First-principles data

Within r2SCAN meta-GGA, ScRuIrAl (F-43m) is found to have a R at λ = 450 nm of 31 %, a R at λ = 550 nm of 50 %, a R at λ = 633 nm of 46 % and a R at λ = 650 nm of 43 %.